At the r2SCAN+rVV10 level, C$_8$H$_{12}$ClCu [P$\bar{1}$] shows an elastic constant (C44) of 6.0 GPa, an elastic constant (C55) of 8.4 GPa, an elastic constant (C66) of 3.2 GPa, an elastic constant (C14) of -1.1 GPa, an elastic constant (C15) of 3.0 GPa and an elastic constant (C16) of -1.0 GPa.
According to r2SCAN+rVV10, Cs$_2$Sn(NH$_2$)$_6$ [P$\bar{3}$] has an elastic constant (C11) of 31.3 GPa, an elastic constant (C12) of 8.8 GPa, an elastic constant (C13) of 12.3 GPa, an elastic constant (C33) of 30.7 GPa, an elastic constant (C44) of 10.9 GPa and an elastic constant (C14) of 1.7 GPa.
At the r²SCAN level, Zr$_4$ON [C2/c] shows an elastic constant (C44) of 67.0 GPa, an elastic constant (C55) of 78.3 GPa, an elastic constant (C66) of 13.6 GPa, an elastic constant (C15) of -3.6 GPa, an elastic constant (C25) of 0.5 GPa and an elastic constant (C35) of -3.8 GPa.
At the r2SCAN+rVV10 level, Gd(NO$_3$)(OH)$_2$ [P2$_1$] shows an elastic constant (C46) of 2.6 GPa.
At the r²SCAN level, Tm$_2$OS$_2$ [P2$_1$/c] shows an elastic constant (C44) of 56.6 GPa, an elastic constant (C55) of 43.7 GPa, an elastic constant (C66) of 64.2 GPa, an elastic constant (C15) of -13.8 GPa, an elastic constant (C25) of -1.8 GPa and an elastic constant (C35) of -8.3 GPa.
According to r2SCAN+rVV10, Au$_2$HfTe$_3$ [C2/m] has an elastic constant (C11) of 105 GPa, an elastic constant (C12) of 33.9 GPa, an elastic constant (C13) of 26.4 GPa, an elastic constant (C22) of 89.0 GPa, an elastic constant (C23) of 37.4 GPa and an elastic constant (C33) of 77.0 GPa.
According to r²SCAN, RbZr2(PO4)3 [R-3c] has an elastic constant (C11) of 166 GPa, an elastic constant (C12) of 83.4 GPa, an elastic constant (C13) of 106 GPa, an elastic constant (C33) of 195 GPa, an elastic constant (C44) of 77.3 GPa and an elastic constant (C14) of -14.1 GPa.
According to r²SCAN, Lu$_2$WO$_6$ [P2$_1$2$_1$2$_1$] has an elastic constant (C44) of 70.9 GPa, an elastic constant (C55) of 68.5 GPa and an elastic constant (C66) of 75.5 GPa.
According to r2SCAN+U, double perovskite Sr$_2$NiTeO$_6$ [C2/m] has an elastic constant (C44) of 19.8 GPa, an elastic constant (C55) of 71.3 GPa, an elastic constant (C66) of 28.3 GPa, an elastic constant (C15) of -9.8 GPa, an elastic constant (C25) of 2.9 GPa and an elastic constant (C35) of -2.8 GPa.
At the r²SCAN level, Au$_3$Zn (R2) shows an elastic constant (C44) of 28.7 GPa, an elastic constant (C55) of 43.3 GPa and an elastic constant (C66) of 44.1 GPa.
At the r2SCAN+U level, Ca4Ni3CoSi8O24 [P2] shows an elastic constant (C11) of 242 GPa, an elastic constant (C12) of 67.2 GPa, an elastic constant (C13) of 82.3 GPa, an elastic constant (C22) of 185 GPa, an elastic constant (C23) of 93.9 GPa and an elastic constant (C33) of 238 GPa.
According to r²SCAN, Ta$_4$W$_2$Mo$_3$ [P$\bar{3}$m1] has an elastic constant (C11) of 362 GPa, an elastic constant (C12) of 196 GPa, an elastic constant (C13) of 192 GPa, an elastic constant (C33) of 375 GPa, an elastic constant (C44) of 110 GPa and an elastic constant (C14) of 23.9 GPa.
At the r²SCAN level, Ca$_8$Ag$_2$Au [C2/m] shows an elastic constant (C46) of -5.6 GPa.
At the r²SCAN level, BiAuO$_2$ [C2/m] shows an elastic constant (C11) of 156 GPa, an elastic constant (C12) of 41.9 GPa, an elastic constant (C13) of 36.9 GPa, an elastic constant (C22) of 102 GPa, an elastic constant (C23) of 34.2 GPa and an elastic constant (C33) of 72.5 GPa.
According to r²SCAN, lomonosovite (Na$_5$Ti$_2$Si$_2$O$_9$(PO$_4$)) has an elastic constant (C45) of -0.8 GPa, an elastic constant (C46) of -1.0 GPa and an elastic constant (C56) of 2.4 GPa.
According to r2SCAN+rVV10, TaIrSe$_4$ [Cm] has an elastic constant (C46) of -10.4 GPa.
According to r2SCAN+rVV10, SrPdPtBi$_2$ [P2$_1$/m] has an elastic constant (C46) of -3.9 GPa.
At the r2SCAN+rVV10 level, C$_8$H$_7$NO$_3$S [P2$_1$/m] shows an elastic constant (C11) of 13.4 GPa, an elastic constant (C12) of 7.8 GPa, an elastic constant (C13) of 7.9 GPa, an elastic constant (C22) of 19.9 GPa, an elastic constant (C23) of 5.9 GPa and an elastic constant (C33) of 25.8 GPa.
According to r2SCAN+rVV10, orthorhombic GeS$_2$ [Fdd2] has an elastic constant (C11) of 55.8 GPa, an elastic constant (C12) of 12.4 GPa, an elastic constant (C13) of 19.5 GPa, an elastic constant (C22) of 72.3 GPa, an elastic constant (C23) of 7.4 GPa and an elastic constant (C33) of 23.3 GPa.
At the r²SCAN level, La$_3$AgGa$_3$ [C2/m] shows an elastic constant (C11) of 84.9 GPa, an elastic constant (C12) of 41.0 GPa, an elastic constant (C13) of 30.4 GPa, an elastic constant (C22) of 107 GPa, an elastic constant (C23) of 33.7 GPa and an elastic constant (C33) of 85.9 GPa.
At the r2SCAN+U level, LiFeSiO$_4$ [Pc] shows an elastic constant (C11) of 104 GPa, an elastic constant (C12) of 26.1 GPa, an elastic constant (C13) of 35.4 GPa, an elastic constant (C22) of 86.2 GPa, an elastic constant (C23) of 45.0 GPa and an elastic constant (C33) of 226 GPa.
At the r²SCAN level, La2IrZn [P21/m] (remark: elastically unstable) shows an elastic constant (C11) of 75.1 GPa, an elastic constant (C12) of 60.5 GPa, an elastic constant (C13) of 51.6 GPa, an elastic constant (C22) of 87.4 GPa, an elastic constant (C23) of 66.0 GPa and an elastic constant (C33) of 71.2 GPa.
At the r²SCAN level, Ti$_5$Ta$_5$Mo$_2$ [C2/m] shows an elastic constant (C11) of 253 GPa, an elastic constant (C12) of 137 GPa, an elastic constant (C13) of 121 GPa, an elastic constant (C22) of 244 GPa, an elastic constant (C23) of 121 GPa and an elastic constant (C33) of 263 GPa.
At the r2SCAN+rVV10 level, BaPdTe [P6$_3$/mmc] shows an elastic constant (C11) of 113 GPa, an elastic constant (C12) of 59.8 GPa, an elastic constant (C13) of 30.9 GPa, an elastic constant (C33) of 74.3 GPa and an elastic constant (C44) of 28.4 GPa.